Calculated properties

Cd2Mg6S5Se3 [P3m1] was studied in PET-OMat-S (machine-learned potential), where its volume of the unit cell equals 403.5 Å³ and its number of formula units Z equals 1. Within DFT-HSE06, CrO3 [Ama2] is found to have a volume of the unit cell of 285.8 Å³, a number of formula units Z of 4 and a volume per atom of 17.86 Å³. Ag2Cu7 [P-31m] was studied in DFT-r2SCAN, where its volume of the unit cell equals 115.7 Å³ and its number of atoms in the cell equals 9. HfTiAg [P4/nmm] was studied in DFT-r2SCAN, where its volume of the unit cell equals 112.1 Å³ and its number of formula units Z equals 2. AgAl3 [P-6m2] was studied in EAM (force field), where its volume of the unit cell (Z = 1) equals 67.31 Å³. TiRh8 [I4/mmm] was studied in DFT-PBEsol, where its volume of the unit cell equals 245.3 Å³ and its number of formula units Z equals 2. Within DFT-r2SCAN, PbIn9 [C2] is found to have a volume of the unit cell (Z = 2) of 539.5 Å³. Within DFT-HSE06, CdZn3Se2Te2 [Pm] is found to have a volume of the unit cell of 219.9 Å³ and a number of formula units Z of 1.